Simulation summary

compound & space group & theory & remark & net moment per formula unit [μB] \\
\hline
HfZrTiVTe8 & Cm & r2SCAN+D3(BJ) & another spin order may be lower & 1.51 \\